formula  space group  case  functional  remark  result  lab value
KMo3Se3  P63/m  -  r2SCAN+rVV10  -  atomic volume 22.6 Å3/atom  -
Co2UP2  P4/nmm  -  r2SCAN meta-GGA  -  crystallographic density D_x 9.97 g/cm³; cohesive energy per atom 5.23 eV atom⁻¹; electronic DOS g(E_F) 0.43 per eV per atom  -
CdAs2  Pna21  -  HSE06+D3  -  calculated E_gap 1.75 eV  CdAs2 (I4122): band gap 1.0 eV (298 K)
LuLaSe3  Cmcm  -  HSE06 hybrid DFT  -  calculated direct gap E_g^dir 1.65 eV  -
BaI2  R3m  -  r2SCAN+rVV10  -  heat of formation -1.91 eV atom⁻¹  BaI2 (Pnma): formation enthalpy -144.5 kcal/mol (298 K)
VCu3O4  I-42m  -  DD-r2SCANH with spin-orbit coupling  -  DD-r²SCANH E_g(min. direct) − E_g(fundamental) 0.16 eV  -
Mg2LiNaF6  R3  -  r2SCAN meta-GGA  -  calculated direct gap E_g^dir 8.22 eV  -
NbHf2N3  P-3m1  -  DFT (PBE)  -  density of states within about 0.2 eV of the Fermi energy 0.335 states/eV per atom  -
FeI2  -  isolated sheet, bilayer, parallel stacking, I over Fe  rev-vdW-DF2  -  density of states within about 0.2 eV of the Fermi energy 1.105 states/eV per atom; spin polarisation in the vicinity of the Fermi level -96.61 %; highest spin magnetic moment among all atomic sites 3.361 μ_B  -
LiGa  Fd-3m  -2% biaxial strain in the (001) plane  DFT (PBEsol)  doubtful  average distance from each atom to its closest neighbor 2.648 Å; shortest center-to-vertex distance in the Ga coordination polyhedron 2.648 Å; maximum first-shell bond length around gallium 2.648 Å; strain perpendicular to the (001) plane 2.169 %  -
ordered Hf0.5Zr0.5  P4/mmm  -  r2SCAN meta-GGA  -  crystallographic density D_x 9.81 g/cm³; cohesive energy per atom 5.97 eV atom⁻¹; electronic DOS g(E_F) 1.418 per eV per atom  -
TlIO3  R3m  -  HSE06 hybrid DFT  -  calculated direct gap E_g^dir 3.67 eV; calculated band-gap energy (incl. SOC) 3.46 eV  -